When 3R-MoSSe is calculated with r2SCAN+rVV10 and r2SCAN, the average longitudinal optical (LO) phonon energy is 35 meV.